r²SCAN + SOC predicts that negative charge carriers (e⁻) in LaGaO<sub>3</sub> (Imma) has a peak τ-scaled power factor σS²/τ at 300 K of 2.7 ×10¹⁰ W/(m K² s), a peak τ-scaled power factor σS²/τ at 600 K of 7.3 ×10¹⁰ W/(m K² s) and a peak τ-scaled power factor σS²/τ at 900 K of 12 ×10¹⁰ W/(m K² s). HSE06 hybrid DFT predicts that a random alloy of CdGe0.125Si0.875As2 (I-42d) has a calculated bandgap bowing coefficient b of 0.27 eV. r²SCAN+rVV10 gives Ge2Sb2Se5 (P-3m1) a density ρ of 5.81 g cm⁻³, an energy relative to the most stable decomposition products of 41 meV atom⁻¹ and a cohesive energy per atom of 3.25 eV/atom. r²SCAN+U gives Na3Fe(PO4)2 (C2/c) a largest magnetic moment from the spin density integrated over an atomic sphere of 4.06 μ_B and a stabilization energy of the best altermagnetic state over the best competing magnetic state of -6.5 meV per magnetic atom.